Simulation summary

When PbTiF$_{5}$ (C2/c) is calculated with r2SCAN+U shifted to the HSE06 gap, the refractive index n (λ → ∞) is 1.59, the ε$_{inf}$ is 2.53, the refractive index at 589 nm is 1.61, the Δn (long-wavelength limit) is 0.036, the birefringence at a wavelength of 589 nm is 0.037 and the Abbe number V$_{d}$ is 44.
When a Pnma Pt$_{2}$Ge$_{3}$(100)/Pnma NiSi(011) junction is calculated with r2SCAN+rVV10, the minimum distance across the interface d$_{min}$ is 2.26 Å and the contact potential difference Φ(film) − Φ(substrate) is -0.0429 eV.
When CsCl-type DyMg is calculated with r²SCAN, the ε$_{2}$^inter(0.5 eV) is 22, the ε$_{2}$^inter(0.75 eV) is 19, the ε$_{2}$^inter(1 eV) is 17, the ε$_{2}$^inter(1.25 eV) is 23, the ε$_{2}$^inter(1.5 eV) is 28 and the ε$_{2}$^inter(2 eV) is 19.
When cobalt disilicide (I4/mcm) is calculated with r²SCAN, the ΔE$_{f}$ is -0.22 eV atom⁻¹. Measurements on CoSi2 (Fm-3m) find a formation enthalpy of -0.356 eV/atom (298 K).
We ran r²SCAN on cobalt thiogallate (I$\bar{4}$2m) (at 300 K) and found that its lattice thermal conductivity is 18 W/mK, its κ$_{lat}$ without phonon-isotope scattering is 18 W/mK, its lattice thermal conductivity of a polycrystal with 100 nm grains is 7.9 W/mK, its lattice component of thermal diffusivity is 10 mm²/s, its constant-volume heat capacity is 1.79 MJ/(m³ K) and its anharmonic phonon line width in % of frequency (heat-capacity-weighted average) is 0.61.
We ran r²SCAN on NbV2S (Cmcm) and found that its incompressibility is 214 GPa.
When the Fm$\bar{3}$m Rh(111)/R$\bar{3}$m GaGeTe(0001) interface is calculated with r2SCAN+rVV10 with HSE06 band edges (remark: this method failed a lab check: a barrier's change between two metals on one substrate), the electron barrier height is 0.515 eV and the hole barrier height is 0.289 eV.
We ran r²SCAN on NbIrPd (Cmcm) and found that its Nb-site V$_{zz}$ is -2.21 ×10²¹ V/m², its niobium electric field gradient (EFG) asymmetry parameter is 0.49, its magnitude of the Nb quadrupole coupling constant is 17.1 MHz, its highest NQR transition frequency for Nb is 2.79 MHz and its Pd-site V$_{zz}$ is 3.81 ×10²¹ V/m².
When amorphous Ni84Hf11Mo5 is calculated with r²SCAN (remark: a learned potential made the glass), the density ρ is 10.289 g/cc and the formation energy per atom (E$_{form}$) is -0.086 eV atom⁻¹.
When Zr$_{4}$Ru$_{3}$Pd (Pmmm) is calculated with r²SCAN, the V/N is 17.6 Å3/atom.
We ran HSE06 + SOC on Ag$_{8}$SF$_{6}$ (R$\bar{3}$) and found that its thermopower S (undoped, T = 600 K) is -616 uV/K and its thermopower S (undoped, T = 900 K) is -449 uV/K.
When ZnP4 (P21/c) is calculated with HSE06, the theoretical min. direct gap is 0.85 eV and the theoretical energy gap including spin-orbit interaction is 0.69 eV.